Calculations on MnTaO4 (C2/m) with r2SCAN+U shifted to the HSE06 gap yield a refractive index at long wavelengths of 2.08, an electronic permittivity of 4.33, a refractive index at 589 nm of 2.15, a birefringence at long wavelengths of 0.220, a birefringence at 589 nm of 0.243 and a Abbe number of 18.
With r2SCAN+rVV10, we obtain for the (103) surface of RhBi3 (Pnma) a surface energy of 0.48 J/m2.
Calculations on Au2In2Bi (Cmc2_1, orthorhombic) with DFT-r2SCAN yield a volume of 23.7 Å³/atom.
Calculations on Cu2PdAlSe4 (I-42m, tetragonal) with DFT-r2SCAN yield a volume of 21.6 Å³/atom.
Calculations on Nd3TaO7 (Cmcm, orthorhombic) with DFT-r2SCAN (remark: 4f levels left out) yield a calculated least direct gap of 3.95 eV.
Calculations on electrons in Cu2CdSiTe2S2 (Fmm2) with HSE06 + SOC yield a Seebeck coefficient at 300 K (doping 1e+18 per cm³) of -317 μV/K, a Seebeck coefficient at 300 K (doping 1e+19 per cm³) of -157 μV/K and a Seebeck coefficient at 300 K (doping 1e+20 per cm³) of -60 μV/K.
With DFT-r2SCAN, we obtain for Y2NiZn2 (C2/m, monoclinic) an elastic constant (C11) of 91.1 GPa, an elastic constant (C12) of 64.7 GPa, an elastic constant (C13) of 55.7 GPa, an elastic constant (C22) of 96.1 GPa, an elastic constant (C23) of 64.9 GPa and an elastic constant (C33) of 117 GPa.
Calculations on Sr4RhSn (C2/c, monoclinic) with DFT-r2SCAN yield a calculated band gap with spin-orbit coupling of 0.00 eV.
With DFT-r2SCAN, we obtain for Cs4(HSeO4)(HSO4)3 (P1) an electrons per atom (filled shells, Cs 5p) of 6.0, a band centre from the valence band top (filled shells, Cs 5p) of -5.53 eV, an electrons per atom (filled shells, H 1s) of 0.4, a band centre from the valence band top (filled shells, H 1s) of -7.98 eV, an electrons per atom (filled shells, Se 4p) of 1.5 and a band centre from the valence band top (filled shells, Se 4p) of -5.35 eV.
Calculations on LuTeBr (Pmmn, orthorhombic) with r2SCAN+rVV10 yield an electron mass within layers of 0.72 m_e, an electron density of states mass of 1.5 m_e, an effective density of conduction states at 300 K of 4.6e+19 per cm³, a distance to the next conduction band of 0.00 eV, a hole mass of 0.45 m_e and a hole mass within layers of 0.31 m_e.
Calculations on LaMg2Pd4Al (R-3m) with DFT-r2SCAN yield a nearest neighbours (Pd–Al) of 2.53 Å, a nearest neighbours (Mg–Pd) of 2.63 Å and a nearest neighbours (La–Pd) of 3.16 Å.
With r2SCAN + SOC, we obtain for ilmenite-type CuVO3 (R-3) (remark: The undoped crystal's own electrons and holes change the coefficient by 10 μV/K or more up to 10¹⁹ per cm³ at 600 K and up to 10²⁰ at 900 K, and the second set's often at heavier doping and lower temperature too. Those values, of which some even have their sign reversed, hang on the gap, and on giving electrons and holes the same relaxation time. r2SCAN usually makes a gap too narrow. HSE06 gives these bands a gap of 1.43 eV) a undoped Seebeck coefficient (600 K) of -160 μV/K and a undoped Seebeck coefficient (900 K) of -106 μV/K.
Calculations on electrons in Al4SiC4 (P63mc) with r2SCAN + SOC yield a Seebeck coefficient at 600 K (doping 1e+18 per cm³) of -554 μV/K, a Seebeck coefficient at 600 K (doping 1e+19 per cm³) of -358 μV/K, a Seebeck coefficient at 600 K (doping 1e+20 per cm³) of -174 μV/K and a Seebeck coefficient at 600 K (doping 1e+21 per cm³) of -50 μV/K.
Calculations on positive charge carriers (holes) in potassium orthonitrate (Pnma, orthorhombic) with HSE06 + SOC (remark: The holes are so heavy that they may hop rather than move in bands, which the calculation assumes) yield a Seebeck coefficient at 300 K (doping 1e+18 per cm³) of 828 μV/K, a Seebeck coefficient at 300 K (doping 1e+19 per cm³) of 629 μV/K, a Seebeck coefficient at 300 K (doping 1e+20 per cm³) of 431 μV/K and a Seebeck coefficient at 300 K (doping 1e+21 per cm³) of 230 μV/K.
With r2SCAN+rVV10, we obtain for Te2O3F2 (P-1, triclinic) a shear modulus of 25 GPa and a Young's modulus of 60 GPa.
Calculations on AgHgSBr (Pmma, orthorhombic) with r2SCAN+rVV10 and r2SCAN yield a strongest infrared line of 334 cm-1, a strongest infrared line's intensity of 77.8 km/mol, a total infrared intensity of 375 km/mol and a highest polar longitudinal frequency of 345 cm-1.
With DFT-r2SCAN, we obtain for ordered Sr0.5Ca0.5F2 (I4_1/amd, tetragonal) an electron Frohlich coupling of 3.79, an electron polaron binding of 211 meV, an electron polaron mass of 1.3 m_e and a mean longitudinal polar phonon of 53 meV.
Calculations on Zr3Pd4In2 (P-3m1, trigonal) with DFT-r2SCAN yield a formation energy of -0.67 eV/atom.
Calculations on TbNi10Si2 (P4/nmm, tetragonal) with DFT-r2SCAN yield a field gradient Vzz (Si) of -3.03 ×10²¹ V/m² and a field gradient's asymmetry (Si) of 0.52.
With r2SCAN+rVV10 with HSE06 band edges, we obtain for nitrogen at the sulfur position (N_S) in rock-salt barium sulfide (Fm-3m, cubic) (remark: further charges may be stable) an emission width at 300 K (hole capture at charge -1) of 0.43 eV.
With r2SCAN+U shifted to the HSE06 gap, we obtain for Sr2CoCmO6 (P-1, triclinic) a calculated onset above band gap of 0.14 eV, an onset of direct absorption at 10 per μm of 1.56 eV, a direct absorption at 589 nm of 33 per μm and an efficiency of an ideal solar cell 0.5 μm thick by direct absorption of 29.1 %.
With r2SCAN with HSE06 band edges, we obtain for a vacant oxygen site (Vac_O) in TiSn7O16 (Immm, orthorhombic) (Wyckoff position 8l (0, 0.19, 0.12)) a unpaired electrons (charge +2) of 0.00, a unpaired electrons (charge +1) of 1 and a unpaired electrons (charge 0) of 0.00.
With DFT-HSE06, we obtain for SrPbTi2O6 (Amm2, orthorhombic) a calculated band gap of 3.01 eV. When Pb0.5Sr0.5TiO3 (alloy) is measured, the optical gap is 3.55 eV (film).
Calculations on barium aluminosilicate (P-3m1, trigonal) with r2SCAN + SOC yield a valence spin splitting of 0.00 meV, a valence spin splitting coefficient α of 0.00 eV Å, a conduction spin splitting of 0.00 meV and a conduction spin splitting coefficient α of 0.00 eV Å.
Calculations on gallium at the zinc position (Ga_Zn) (4-fold site) in LaZn3N3 (P6_3/mmc, hexagonal) (on 1 of 18 sublattice sites) with DFT-r2SCAN yield a calculated widest gap near the Fermi level of 0.960 eV and a calculated gap between filled and empty levels of 0.000 eV.
Calculations on NaCu2VS4 (P-42m, tetragonal) (+1.2% [110] uniaxial strain) with DFT-HSE06 yield a calculated smallest direct gap of 2.192 eV, an energy relative to the unstrained cell of 0.357 meV/atom and a uniaxial stress, positive in tension of 0.487 GPa.
Calculations on Sb2TeBr (R-3m, rhombohedral) with DFT-r2SCAN yield a r2SCAN gap without the coupling of 0.15 eV.
With DFT-r2SCAN, we obtain for a chemically disordered alloy of ZnTixGe1−xO3 (x = 0.75) (R-3, rhombohedral) a mixing energy of 11.3 meV/atom, an interaction parameter of 0.302 eV per shared site, a density of 5.46 g/cm³ and a volume above Vegard's law of 0.0 %.
Calculations on Rb3USe4 (P2/c, monoclinic) with r2SCAN+rVV10 yield an energy above hull of 0.0 meV/atom, a cohesive energy of 3.89 eV/atom, a density of 4.85 g/cm³ and a formation energy with spin-orbit coupling of -1.493 eV/atom.
With r2SCAN+rVV10, we obtain for SrPt2Bi2 (P4/nmm) a colour CIELAB (L*) of 78, a colour CIELAB (a*) of -1, a colour CIELAB (b*) of 15 and a colour CIELAB (C*) of 15.
Calculations on V8CrAl2 (C2/m, monoclinic) with DFT-r2SCAN yield an electrons per atom (filled shells, V 3d) of 4.0, a band centre from the Fermi level (filled shells, V 3d) of -1.69 eV, an electrons per atom (filled shells, Cr 3d) of 5.3, a band centre from the Fermi level (filled shells, Cr 3d) of -1.90 eV, an electrons per atom (filled shells, Al 3p) of 2.5 and a band centre from the Fermi level (filled shells, Al 3p) of -3.02 eV.
Calculations on normal spinel magnesium indium oxide with r2SCAN+U yield a formation energy of -2.22 eV/atom.